DFT results

At the optB88-vdW level, CsNa₂NbO₄ (I4̄2m, No. 121) shows a cell volume (Z = 2) of 290.0 Å³.
At the GGA-PBEsol level, IrPdNi5 (Imm2) shows a cell volume (14 atoms) of 163.4 Å³.